{"formula": "Rb4I3", "sg": "I4/mmm", "xc": "r2SCAN+rVV10", "volume of the unit cell (28 atoms) [Å³]": 1345}
{"formula": "ordered Mg0.375Zn0.625O", "sg": "P3m1, trigonal", "xc": "rigid-ion Morse (force field)", "volume of the unit cell (16 atoms) [Å³]": 188.6}
{"formula": "YSc3Pd8Cu4", "sg": "Immm", "xc": "PET-OMat-S (machine-learned potential)", "volume of the unit cell (Z = 2) [Å³]": 510.3, "volume per atom [Å³]": 15.95}
{"formula": "tolbachite (cupric chloride)", "xc": "r2SCAN+U+rVV10", "volume of the unit cell [Å³]": 126.8, "number of formula units Z": 2, "volume per atom [Å³]": 21.13}
{"formula": "Sr2BiV3O11", "sg": "P-1, triclinic", "xc": "DFT (r2SCAN)", "volume of the unit cell (Z = 2) [Å³]": 491.0}
{"formula": "GaAl3As2Sb2", "sg": "P3m1, trigonal", "xc": "HISS+SOC", "volume of the unit cell [Å³]": 205.6, "number of formula units Z": 1}
{"formula": "CsKS", "sg": "P4/nmm, tetragonal", "xc": "DFT (PBEsol)", "volume of the unit cell (Z = 2) [Å³]": 208.2, "volume per atom [Å³]": 34.70}
{"formula": "GeSi2N4", "sg": "Cc, monoclinic", "xc": "DFT (r2SCAN)", "volume of the unit cell (56 atoms) [Å³]": 620.5}
{"formula": "delta-TiH2", "sg": "Fm-3m", "xc": "DFT-LDA", "volume of the unit cell (Z = 4) [Å³]": 82.05, "volume per atom [Å³]": 6.837}
{"formula": "Fe3Co2Ni", "sg": "P4/mmm, tetragonal", "xc": "DFT (PBE)", "volume of the unit cell [Å³]": 69.05, "number of atoms in the cell": 6, "volume per atom [Å³]": 11.51}
{"formula": "TiTaReIn", "sg": "P4/nmm, tetragonal", "xc": "DFT (r2SCAN)", "volume of the unit cell (Z = 2) [Å³]": 145.0}
{"formula": "TaP", "sg": "I41md", "xc": "PET-OMat-S (machine-learned potential)", "volume of the unit cell (Z = 4) [Å³]": 127.5, "volume per atom [Å³]": 15.94}